Computed values

According to r2SCAN+rVV10, monoclinic C9H7NO4Zn (C2/c) has a main component Vzz of the EFG tensor at N of -5.61 ×10²¹ V/m², an electric field gradient asymmetry η at the nitrogen nucleus of 0.17, an abs(CQ) for N of 2.77 MHz, a highest pure quadrupole resonance frequency of nitrogen of 2.20 MHz, a main component Vzz of the EFG tensor at Zn of 5.03 ×10²¹ V/m² and an electric field gradient asymmetry η at the zinc nucleus of 0.63.
At the DFT (r2SCAN) level, Sc3Mg2Zn2 (C2/m) shows a main component Vzz of the EFG tensor at Mg of -0.35 ×10²¹ V/m², an electric field gradient asymmetry η at the magnesium nucleus of 0.95, an abs(CQ) for Mg of 1.69 MHz, a highest pure quadrupole resonance frequency of magnesium of 0.450 MHz, a main component Vzz of the EFG tensor at Zn of 1.98 ×10²¹ V/m² and an electric field gradient asymmetry η at the zinc nucleus of 0.25.
At the DFT (r2SCAN) level, hexagonal ScMo2AlC2 (P6_3/mmc) shows a main component Vzz of the EFG tensor at C of -0.63 ×10²¹ V/m² and an electric field gradient asymmetry η at the carbon nucleus of 0.00.
According to r2SCAN+rVV10, monoclinic C4H6B12Cs2I12N2 (C2/m) has a main component Vzz of the EFG tensor at Cs of 6.56 ×10²¹ V/m², an electric field gradient asymmetry η at the cesium nucleus of 0.40, an abs(CQ) for Cs of 0.544 MHz, a highest pure quadrupole resonance frequency of cesium of 0.115 MHz, a main component Vzz of the EFG tensor at N of -7.29 ×10²¹ V/m² and an electric field gradient asymmetry η at the nitrogen nucleus of 0.00.
According to DFT (r2SCAN), hexagonal ZrZnIn (P6_3/mmc) has a main component Vzz of the EFG tensor at Zr of -12.2 ×10²¹ V/m², an electric field gradient asymmetry η at the zirconium nucleus of 0.00, an abs(CQ) for Zr of 52.1 MHz, a highest pure quadrupole resonance frequency of zirconium of 15.6 MHz, a main component Vzz of the EFG tensor at Zn of 2.50 ×10²¹ V/m² and an electric field gradient asymmetry η at the zinc nucleus of 0.00.
According to DFT (r2SCAN), rhombohedral NaLi6TaO6 (R-3m) has a main component Vzz of the EFG tensor at Na of -0.42 ×10²¹ V/m², an electric field gradient asymmetry η at the sodium nucleus of 0.00, an abs(CQ) for Na of 1.06 MHz, a highest pure quadrupole resonance frequency of sodium of 0.531 MHz, a main component Vzz of the EFG tensor at Li of 0.22 ×10²¹ V/m² and an electric field gradient asymmetry η at the lithium nucleus of 0.27.
According to DFT (r2SCAN), tetragonal RaGdB12 (P4/mmm) has a main component Vzz of the EFG tensor at Ra of -1.38 ×10²¹ V/m², an electric field gradient asymmetry η at the radium nucleus of 0.12, a main component Vzz of the EFG tensor at Gd of -0.64 ×10²¹ V/m², an electric field gradient asymmetry η at the gadolinium nucleus of 0.88, an abs(CQ) for Gd of 19.5 MHz and a highest pure quadrupole resonance frequency of gadolinium of 10.9 MHz.
At the DFT (r2SCAN) level, orthorhombic Sr2Cu3Ge5 (Ibam) shows a main component Vzz of the EFG tensor at Sr of 2.08 ×10²¹ V/m², an electric field gradient asymmetry η at the strontium nucleus of 0.33, an abs(CQ) for Sr of 15.4 MHz and a highest pure quadrupole resonance frequency of strontium of 2.54 MHz.
According to DFT (r2SCAN), tetragonal CdCrPa2O8 (I-4) has a main component Vzz of the EFG tensor at Cd of 5.88 ×10²¹ V/m², an electric field gradient asymmetry η at the cadmium nucleus of 0.00, a main component Vzz of the EFG tensor at Cr of 3.94 ×10²¹ V/m², an electric field gradient asymmetry η at the chromium nucleus of 0.00, an abs(CQ) for Cr of 14.3 MHz and a highest pure quadrupole resonance frequency of chromium of 7.15 MHz.
At the DFT (r2SCAN) level, TaPt8 (I4/mmm) shows a main component Vzz of the EFG tensor at Ta of -2.50 ×10²¹ V/m², an electric field gradient asymmetry η at the tantalum nucleus of 0.00, an abs(CQ) for Ta of 191 MHz and a highest pure quadrupole resonance frequency of tantalum of 41.0 MHz.
At the DFT (r2SCAN) level, tetragonal SrAu3Ga4 (P4/mmm) shows a main component Vzz of the EFG tensor at Sr of 4.94 ×10²¹ V/m², an electric field gradient asymmetry η at the strontium nucleus of 0.00, an abs(CQ) for Sr of 36.5 MHz, a highest pure quadrupole resonance frequency of strontium of 6.08 MHz, a main component Vzz of the EFG tensor at Ga of -2.27 ×10²¹ V/m² and an electric field gradient asymmetry η at the gallium nucleus of 0.73.
At the r2SCAN+U level, PbBiFeTiO6 (Imm2) shows a main component Vzz of the EFG tensor at Pb of 6.63 ×10²¹ V/m², an electric field gradient asymmetry η at the lead nucleus of 0.22, a main component Vzz of the EFG tensor at Bi of -28.7 ×10²¹ V/m², an electric field gradient asymmetry η at the bismuth nucleus of 0.13, an abs(CQ) for Bi of 293 MHz and a highest pure quadrupole resonance frequency of bismuth of 48.7 MHz.